Calculated properties

Crystal & Symmetry & System & Method & Remark & Result \\
\hline
Ag$_2$MnSnSe$_4$ & No. 31 & - & r²SCAN+rVV10 & - & energy above the ground-state hull 22 meV per atom; cohesion energy 3.43 eV atom⁻¹; calculated density 5.52 g cm⁻³; formation energy with SOC -0.422 eV atom⁻¹ \\
(001) YPdAl surface & No. 62 & 3.8-Å-thick slab & PET-OMat-S (machine-learned potential) & - & surface energy per unit area 1.15 J/m2 \\
(100) Y$_2$Pt$_2$In surface & No. 127 & 15.4-Å-thick slab & SCAN+rVV10 & - & workfunction 3.40 eV \\
VOF$_2$ & No. 1 & - & r²SCAN+U shifted to the HSE06 gap & - & refractive index n at 31° from [010] (λ = 589 nm) 2.02; 589 nm refractive index along an indicatrix axis inclined at 36° to a 2.09; refractive index n for 589 nm light polarised at 40° to the c axis 2.49 \\
VCrIr$_3$Mn$_3$ & No. 187 & -1% strain applied along the [11-20] axis & SevenNet-l3i5 (machine-learned potential) & - & wavenumber of the lowest-lying optical phonon at the Brillouin zone centre (negative if imaginary) -29.37 cm-1 \\
SrCaP$_2$ & No. 189 & S on the P site (S$_\text{P}$), 4h position, fractional coordinates 1/3, 2/3, 0.31 & r²SCAN+rVV10 with HSE06 band edges & - & acceptor ionization energy (0/-) 0.35 eV; trap depth E$_c$ − E$_t$ (0/-) 0.78 eV \\
SrPtGe$_3$ & No. 107 & - & HSE06+SOC & - & Seebeck coefficient α at 300 K without doping -2 μV/K; Seebeck coefficient α at 600 K without doping -6 μV/K; Seebeck coefficient α at 900 K without doping -9 μV/K \\
amorphous Si89Al11 oxide & - & - & r²SCAN & a learned potential made the glass & static dielectric constant ε$_0$ 4.014 \\